[r²SCANh] Ba₅TeS₄ in R-3m, No. 166: cell volume (hexagonal axes, 30 atoms) = 1051 Å³